According to DFT (PBEsol), cubic ScNbV4 intermetallic (No. 216) has a lowest zone-center optical phonon frequency (negative if imaginary) of 75.41 cm⁻¹.